Computed values

| compound | symmetry | functional | result |
|---|---|---|---|
| Mg3Zr4N7 | Cmmm, no. 65 | r²SCAN+rVV10 | minimum plasma energy over polarizations 0.39 eV; ratio of the second-largest to the largest principal plasma energy 0.84; fraction of incident solar radiation absorbed by a flat surface 66 %; daylight transmittance at a film thickness of 10 nm 78 %; LSPR quality factor −ε′/ε″ (λ = 1064 nm) 0.00; spectral reflectance at 1064 nm 48 % |
| Ti4Ni5Zn | P4/mmm, no. 123 | r²SCAN | modulus of rigidity 36.0 GPa; E-modulus 101 GPa; ν 0.40; ρ 7.03 g/cc; B 172 GPa; elastic anisotropy (universal index) 2.6 |
| Sc4GeN3 | P63/mmc, no. 194 | r²SCAN | Ge-site V_zz -23.6 ×10²¹ V/m²; electric field gradient asymmetry η at the germanium nucleus 0.00; absolute value of eQV_zz/h at the germanium nucleus 112 MHz; highest NQR transition frequency for Ge 18.6 MHz |
| BaMgSbF | P4/nmm | GW (G0W0 from r²SCAN) | calculated E_g 2.24 eV |
| CuHg2GaSe4 | I-4, no. 82 | PBEsol | lowest zone-centre optic mode frequency (negative when imaginary) 29.66 cm⁻¹ |
| YHBr3 | P2/c | r²SCAN | r2SCAN E_g w/o SOC 4.39 eV |
| Mg14NbGa | Amm2, no. 38 | r²SCAN | mean Bader basin volume V_Bader of Mg 16.3 Å^3; mean Bader basin volume V_Bader of Nb 64.5 Å^3; mean Bader basin volume V_Bader of Ga 37.4 Å^3 |
| Ag2TeO3 | P21/c | HSE06+D3 | formation energy per atom -0.53 eV atom⁻¹ |